[r²SCAN+rVV10] Nb₂RhS₆ in C2/m, #12: EFG V_zz (Rh) = 11.2 ×10²¹ V/m², asymmetry parameter η of the Rh EFG tensor = 0.56, EFG V_zz (Nb) = -3.94 ×10²¹ V/m², asymmetry parameter η of the Nb EFG tensor = 0.75, magnitude of the Nb quadrupole coupling constant = 30.5 MHz, highest Nb NQR frequency = 4.84 MHz
[r²SCAN+rVV10] AlBa₂GeP in P2₁/m, #11: EFG V_zz (Al) = 4.42 ×10²¹ V/m², asymmetry parameter η of the Al EFG tensor = 0.37, magnitude of the Al quadrupole coupling constant = 15.7 MHz, highest Al NQR frequency = 4.58 MHz, EFG V_zz (Ge) = 2.12 ×10²¹ V/m², asymmetry parameter η of the Ge EFG tensor = 0.84
[DFT (r2SCAN)] NZn₃Zr₃ in Fd3̄m, #227: EFG V_zz (Zr) = -6.35 ×10²¹ V/m², asymmetry parameter η of the Zr EFG tensor = 0.32, magnitude of the Zr quadrupole coupling constant = 27.0 MHz, highest Zr NQR frequency = 7.95 MHz, EFG V_zz (N) = -0.56 ×10²¹ V/m², asymmetry parameter η of the N EFG tensor = 0.00
[DFT (r2SCAN)] As₂HfY in R3̄m, #166: EFG V_zz (Y) = 0.74 ×10²¹ V/m², asymmetry parameter η of the Y EFG tensor = 0.00, EFG V_zz (Hf) = -3.58 ×10²¹ V/m², asymmetry parameter η of the Hf EFG tensor = 0.00, magnitude of the Hf quadrupole coupling constant = 292 MHz, highest Hf NQR frequency = 62.6 MHz
[DFT (r2SCAN)] F₆HgNaTl in P4₂nm, #102: EFG V_zz (Na) = 0.66 ×10²¹ V/m², asymmetry parameter η of the Na EFG tensor = 0.39, magnitude of the Na quadrupole coupling constant = 1.67 MHz, highest Na NQR frequency = 0.854 MHz, EFG V_zz (Tl) = 13.8 ×10²¹ V/m², asymmetry parameter η of the Tl EFG tensor = 0.51
[DFT (r2SCAN)] Zr3Pd2PtGa3 in P-6: EFG V_zz (Ga) = -3.50 ×10²¹ V/m², asymmetry parameter η of the Ga EFG tensor = 0.80, magnitude of the Ga quadrupole coupling constant = 14.5 MHz, highest Ga NQR frequency = 7.97 MHz
[r²SCAN+rVV10] Ca₂Cl₆Hg in C2/m, #12: EFG V_zz (Ca) = 1.16 ×10²¹ V/m², asymmetry parameter η of the Ca EFG tensor = 0.11, magnitude of the Ca quadrupole coupling constant = 1.15 MHz, highest Ca NQR frequency = 0.245 MHz
[r²SCAN+rVV10] GePtS₃ in C2/m, #12: EFG V_zz (Ge) = -2.57 ×10²¹ V/m², asymmetry parameter η of the Ge EFG tensor = 0.32, magnitude of the Ge quadrupole coupling constant = 12.2 MHz, highest Ge NQR frequency = 2.02 MHz
[DFT (r2SCAN)] AgLa₆Ni in I4/mmm, #139: EFG V_zz (Ni) = -1.49 ×10²¹ V/m², asymmetry parameter η of the Ni EFG tensor = 0.00, magnitude of the Ni quadrupole coupling constant = 5.84 MHz, highest Ni NQR frequency = 2.92 MHz, EFG V_zz (Ag) = -4.90 ×10²¹ V/m², asymmetry parameter η of the Ag EFG tensor = 0.00
[DFT (r2SCAN)] Co₃In₂Zn in P4/mmm, #123: EFG V_zz (Zn) = 1.13 ×10²¹ V/m², asymmetry parameter η of the Zn EFG tensor = 0.75, magnitude of the Zn quadrupole coupling constant = 3.34 MHz, highest Zn NQR frequency = 0.922 MHz, EFG V_zz (In) = 0.79 ×10²¹ V/m², asymmetry parameter η of the In EFG tensor = 0.38
[r²SCAN+rVV10] C₅H₉NO₅Rh in P1̄, #2: EFG V_zz (N) = -7.23 ×10²¹ V/m², asymmetry parameter η of the N EFG tensor = 0.08, magnitude of the N quadrupole coupling constant = 3.58 MHz, highest N NQR frequency = 2.76 MHz, EFG V_zz (Rh) = -7.86 ×10²¹ V/m², asymmetry parameter η of the Rh EFG tensor = 0.04
[r²SCAN+U] MnSnO3 in R-3c: EFG V_zz (O) = 7.38 ×10²¹ V/m², asymmetry parameter η of the O EFG tensor = 0.71, magnitude of the O quadrupole coupling constant = 4.57 MHz, highest O NQR frequency = 1.27 MHz
[r²SCAN+rVV10] CaNbRh in P4/nmm, #129: EFG V_zz (Ca) = -2.98 ×10²¹ V/m², asymmetry parameter η of the Ca EFG tensor = 0.00, magnitude of the Ca quadrupole coupling constant = 2.94 MHz, highest Ca NQR frequency = 0.629 MHz, EFG V_zz (Nb) = 1.52 ×10²¹ V/m², asymmetry parameter η of the Nb EFG tensor = 0.00
[DFT (r2SCAN)] triple perovskite Ba₃NaO₉Os₂: EFG V_zz (Na) = 0.10 ×10²¹ V/m², asymmetry parameter η of the Na EFG tensor = 0.00, magnitude of the Na quadrupole coupling constant = 0.251 MHz, highest Na NQR frequency = 0.125 MHz
[DFT (r2SCAN)] Li₄O₅Te in P1̄, #2: EFG V_zz (Te) = -8.72 ×10²¹ V/m², asymmetry parameter η of the Te EFG tensor = 0.71
[r²SCAN+U] F₈SrTl₂U in Pmmm, #47: EFG V_zz (Tl) = 9.23 ×10²¹ V/m², asymmetry parameter η of the Tl EFG tensor = 0.97, EFG V_zz (Sr) = -5.46 ×10²¹ V/m², asymmetry parameter η of the Sr EFG tensor = 0.57, magnitude of the Sr quadrupole coupling constant = 40.3 MHz, highest Sr NQR frequency = 6.53 MHz